Computed values

compound & space group & theory & result \\
\hline
triclinic Bi$_5$HfO$_7$(NO$_3$)$_4$F & P1 & optB86b-vdW & magnetic moment 0.00 μB/formula unit \\
tetragonal PdTe & P4$_2$/m & r2SCAN+rVV10 & magnetic moment 0.00 μB/formula unit \\
triclinic Ba$_2$NiZr$_3$F$_{20}$ & P1 & r²SCAN & total spin moment per formula unit 0.00 μB \\
tetragonal Re$_9$Al$_8$Si$_{10}$ & I4mm & GGA-PBEsol & total spin moment per formula unit 0.00 μB \\